Simulation summary

Within r2SCAN meta-GGA, MgPt₇As₂ (space group I4/mmm) is found to have an energy above hull of 53 meV/atom, a cohesive energy of 5.13 eV/atom, a states at Fermi level of 0.39 per eV per atom, an unenhanced Sommerfeld coefficient of 9.2 mJ/(mol K²), a density of 15.71 g/cm³ and a formation energy with spin-orbit coupling of -0.368 eV/atom. Within PET-OMAD-S (machine-learned potential), ordered RuGa₀.₅Al₀.₅ (space group Fm-3m) is found to have a lowest optical phonon at the zone centre (negative if imaginary) of 159.4 cm⁻¹, a mean linear thermal expansion coefficient at 300 K of 9.513 10⁻⁶/K, a mean Grüneisen parameter at 300 K of 2.058, a heat capacity at constant pressure at 300 K of 46.58 J/(mol K) and an entropy at 298.15 K of 58.24 J/(mol K). CoAg₇ (space group Fm-3m) was studied in PBEsol+DMFT (remark: not the ground state), where its electronic heat capacity coefficient γ equals 5.800 mJ/(mol K²). MgZrCuZn (space group F-43m) was studied in r2SCAN meta-GGA, where its energy above hull equals 10 meV/atom, its cohesive energy equals 3.41 eV/atom, its states at Fermi level equals 0.39 per eV per atom, its unenhanced Sommerfeld coefficient equals 3.72 mJ/(mol K²) and its density equals 6.09 g/cm³. Within r2SCAN meta-GGA, CsFeRuAs₂ (space group I-4m2) is found to have an energy above hull of 42 meV/atom, a cohesive energy of 3.88 eV/atom, a states at Fermi level of 0.38 per eV per atom, an unenhanced Sommerfeld coefficient of 4.45 mJ/(mol K²) and a density of 6.25 g/cm³. Within PBEsol+DMFT, MgLaNi₂Ga₂ (space group P-3m1) (+2.4% biaxial strain in the (0001) plane) is found to have an electronic heat capacity coefficient γ of 9.300 mJ/(mol K²). Hf₅Mn₄Co (space group P4/mmm) (on the lattice of Hf5Ru4Co) was studied in PBEsol+DMFT, where its electronic heat capacity coefficient γ equals 50.60 mJ/(mol K²). TiCoCuZn (space group F-43m) was studied in r2SCAN meta-GGA, where its energy above hull equals 49 meV/atom, its cohesive energy equals 3.90 eV/atom, its states at Fermi level equals 0.48 per eV per atom, its unenhanced Sommerfeld coefficient equals 4.56 mJ/(mol K²) and its density equals 7.61 g/cm³. Within r2SCAN meta-GGA, Mn₄AuS₈ (space group F-43m) is found to have an energy above hull of 43 meV/atom, a cohesive energy of 3.77 eV/atom, a states at Fermi level of 0.35 per eV per atom, an unenhanced Sommerfeld coefficient of 10.7 mJ/(mol K²), a density of 4.54 g/cm³ and a formation energy with spin-orbit coupling of -0.692 eV/atom. Within r2SCAN meta-GGA, V3W (space group Cmcm) is found to have an energy above hull of 3 meV/atom, a cohesive energy of 5.54 eV/atom, a states at Fermi level of 1.07 per eV per atom, an unenhanced Sommerfeld coefficient of 10.08 mJ/(mol K²), a density of 10.01 g/cm³ and a formation energy with spin-orbit coupling of -0.040 eV/atom. Within PET-OMAD-S (machine-learned potential), ordered BaS₀.₅Te₀.₅ (space group R-3m) is found to have a lowest optical phonon at the zone centre (negative if imaginary) of 71.03 cm⁻¹, a mean linear thermal expansion coefficient at 300 K of 15.76 10⁻⁶/K, a mean Grüneisen parameter at 300 K of 1.562, a heat capacity at constant pressure at 300 K of 49.86 J/(mol K) and an entropy at 298.15 K of 90.80 J/(mol K). Within r2SCAN+rVV10, GeSbF₅ (space group P1) is found to have a vibrational entropy (50 K) of 33.6 J/(mol K), a vibrational entropy (100 K) of 81.9 J/(mol K), a vibrational entropy (200 K) of 161.7 J/(mol K), a vibrational entropy (298 K) of 219.8 J/(mol K), a vibrational entropy (600 K) of 332.5 J/(mol K) and a vibrational entropy (1000 K) of 420.0 J/(mol K).